First-principles data

HSE predicts that cobalt substituting for zinc in AgPS4Zn (space group Pna2_1) (remark: further charges may be stable) has an acceptor ionization energy (0/−) of 2.41 eV and a charge-state transition level (0/−) under the CBM of 0.98 eV.
r²SCAN gives MoTaTi (space group I4mm) a formation energy of -0.1 eV/atom.
r²SCAN gives a (101)-oriented Ruddlesden-Popper Al2La2O7Sr surface (O termination above La, from the bulk band edges) a surface ionization potential (IP) of 4.2 eV.
r²SCAN predicts that CoPaS3Tl (space group Cmcm) has a Tl-projected ⟨ωph⟩ of 36 cm^-1, a Co-projected ⟨ωph⟩ of 158 cm^-1, a Pa-projected ⟨ωph⟩ of 99 cm^-1 and a S-projected ⟨ωph⟩ of 230 cm^-1.